{"formula": "MgCoRhGa", "sg": "F-43m", "xc": "r²SCAN", "nearest neighbours (Co–Ga) [Å]": 2.59, "nearest neighbours (Mg–Co) [Å]": 2.59, "nearest neighbours (Mg–Rh) [Å]": 2.59}
{"formula": "KCdAsBr6", "sg": "P312", "xc": "r²SCAN+rVV10", "nearest neighbours (As–Br) [Å]": 2.66, "nearest neighbours (Cd–Br) [Å]": 2.77, "nearest neighbours (K–Br) [Å]": 3.22}
{"formula": "LiPtRhO4", "sg": "Imma", "xc": "r²SCAN", "nearest neighbours (Li–O) [Å]": 2.03, "nearest neighbours (Pt–O) [Å]": 2.03, "nearest neighbours (Rh–O) [Å]": 2.05}
{"formula": "(O2)Sb(Cl2)F6", "sg": "P-1", "xc": "r²SCAN+rVV10", "nearest neighbours (O–O) [Å]": 1.17, "nearest neighbours (Sb–F) [Å]": 1.89, "nearest neighbours (Cl–Cl) [Å]": 1.94}
{"formula": "Ba3Cu3Zn8", "sg": "Immm", "xc": "r²SCAN", "nearest neighbours (Cu–Zn) [Å]": 2.44, "nearest neighbours (Zn–Zn) [Å]": 2.47, "nearest neighbours (Ba–Cu) [Å]": 3.15, "nearest neighbours (Ba–Zn) [Å]": 3.40}
{"formula": "Na2PbTeO6", "sg": "Pnn2", "xc": "r²SCAN", "nearest neighbours (Te–O) [Å]": 1.92, "nearest neighbours (Pb–O) [Å]": 2.14, "nearest neighbours (Na–O) [Å]": 2.19}
{"formula": "Ti2VCo3", "sg": "P-3m1", "xc": "r²SCAN", "nearest neighbours (Ti–Co) [Å]": 2.52, "nearest neighbours (V–Co) [Å]": 2.56}
{"formula": "K2Tl3NpO6", "sg": "C2/m", "xc": "r²SCAN", "nearest neighbours (Np–O) [Å]": 1.96, "nearest neighbours (Tl–O) [Å]": 2.51, "nearest neighbours (K–O) [Å]": 2.67}
{"formula": "Sr2Rh2CuGe3", "sg": "Amm2", "xc": "r²SCAN", "nearest neighbours (Cu–Ge) [Å]": 2.40, "nearest neighbours (Rh–Ge) [Å]": 2.47, "nearest neighbours (Sr–Ge) [Å]": 3.17, "nearest neighbours (Sr–Cu) [Å]": 3.23}
{"formula": "NbPd5Al", "sg": "P4/mmm", "xc": "r²SCAN", "nearest neighbours (Pd–Al) [Å]": 2.50, "nearest neighbours (Nb–Pd) [Å]": 2.77, "nearest neighbours (Pd–Pd) [Å]": 2.77}
{"formula": "BaMoN3", "sg": "C2/m", "xc": "r²SCAN", "nearest neighbours (N–N) [Å]": 1.31, "nearest neighbours (Mo–N) [Å]": 1.76, "nearest neighbours (Ba–N) [Å]": 2.66}
{"formula": "Rb2K3AuP2", "sg": "P63/mmc", "xc": "r²SCAN+rVV10", "nearest neighbours (Au–P) [Å]": 2.38, "nearest neighbours (K–Au) [Å]": 3.26, "nearest neighbours (K–P) [Å]": 3.29, "nearest neighbours (Rb–P) [Å]": 3.38}
{"formula": "SrIn2As2", "sg": "P2/m", "xc": "r²SCAN+rVV10", "nearest neighbours (In–As) [Å]": 2.68, "nearest neighbours (Sr–As) [Å]": 3.09}
{"formula": "ZnMn3O(PO4)3", "sg": "P21/m", "xc": "r²SCAN+U", "nearest neighbours (P–O) [Å]": 1.50, "nearest neighbours (Mn–O) [Å]": 1.84, "nearest neighbours (Zn–O) [Å]": 1.96}
{"formula": "Y4RuSe3", "sg": "Cmmm", "xc": "r²SCAN", "nearest neighbours (Y–Ru) [Å]": 2.59, "nearest neighbours (Y–Se) [Å]": 2.89}
{"formula": "Rb2(H6TeO6)(SO4)", "sg": "P21/c", "xc": "r²SCAN", "nearest neighbours (H–O) [Å]": 0.99, "nearest neighbours (S–O) [Å]": 1.48, "nearest neighbours (Te–O) [Å]": 1.92, "nearest neighbours (Rb–O) [Å]": 2.91}